Computed values

Crystal	Symmetry	Method	Result
Zr$_2$HfCN$_2$	P3m1, No. 156	r²SCAN	unit-cell volume 73.30 Å³; number of formula units Z 1; volume per atom 12.22 Å³
GaIn$_3$P$_2$As$_2$	Amm2, No. 38	CAM-B3LYP	unit cell volume 406.1 Å³; number of formula units Z 2